Computed values

K$_2$Mg(SO$_4$)$_2$·6H$_2$O (#14)
functional: r2SCAN meta-GGA
energy above hull: 0.0 meV/atom
cohesive energy: 3.98 eV/atom
density: 2.06 g/cm³
lab value: density 2.025 g/cm³ (picromerite, calculated from X-ray cell)

Sr$_4$WN$_4$Cl$_2$ (#11)
functional: r2SCAN meta-GGA
energy above hull: 0.0 meV/atom
cohesive energy: 5.00 eV/atom
density: 4.53 g/cm³
formation energy with spin-orbit coupling: -1.640 eV/atom